Simulation summary

crystal	symmetry	system	method	photon energy ħω_max at the maximum of the defect emission band [eV]	classical energy barrier to non-radiative capture at the defect [eV]
CuAg₂AsO₄	P1, triclinic	molybdenum atom occupying a silver lattice site (MoAg)	r²SCAN, against HSE06's band edges	0.00	0.01